DFT results

[r2SCAN with spin–orbit coupling] Li4ZnSeO6 in C2: valence-band spin splitting = 4 meV, conduction-band spin splitting = 0.00 meV
[r2SCAN with spin–orbit coupling] GaHCl2 in C2/c, #15: valence-band spin splitting = 0.00 meV, VB spin-splitting coefficient α = 0.00 eV Å, conduction-band spin splitting = 0.00 meV, conduction-band spin-splitting coefficient α = 0.00 eV Å
[r2SCAN with spin–orbit coupling] K2Ga4O7 in P-31m, #162: valence-band spin splitting = 0.00 meV, VB spin-splitting coefficient α = 0.00 eV Å, conduction-band spin splitting = 0.00 meV, conduction-band spin-splitting coefficient α = 0.00 eV Å
[r2SCAN with spin–orbit coupling] C12H17IO3 in P2_1, #4: valence-band spin splitting = 12 meV, VB spin-splitting coefficient α = 0.12 eV Å, conduction-band spin splitting = 0.00 meV
[r2SCAN with spin–orbit coupling] ZrTe2Br5 in C2/m, #12: valence-band spin splitting = 0.00 meV, VB spin-splitting coefficient α = 0.00 eV Å, conduction-band spin splitting = 0.00 meV, conduction-band spin-splitting coefficient α = 0.00 eV Å
[r2SCAN with spin–orbit coupling] Na2Ba4W2O11 in Amm2, #38: valence-band spin splitting = 2 meV, VB spin-splitting coefficient α = 0.08 eV Å, conduction-band spin splitting = 6 meV, conduction-band spin-splitting coefficient α = 0.10 eV Å